{"formula": "In₃Se₂S₂", "sg": "C2/m", "xc": "r2SCAN", "cell volume V [Å³]": 336.0, "number of atoms in the cell": 14}
{"formula": "Sc₂NCl", "sg": "P6₃/mmc", "xc": "r2SCAN", "unit cell volume (8 atoms) [Å³]": 118.2}